First-principles data

Calculations on Bi3VO7 [P-1] with DFT-r2SCAN yield an average net Bader charge per Bi atom of 1.98 e, an average net Bader charge per V atom of 2.24 e and an average net Bader charge per O atom of -1.17 e.
With DFT-r2SCAN, we obtain for Aurivillius-phase SrBi₂Ta₂O₉ [No. 36] an average net Bader charge per Sr atom of 1.63 e, an average net Bader charge per Bi atom of 1.98 e, an average net Bader charge per Ta atom of 3.02 e and an average net Bader charge per O atom of -1.29 e.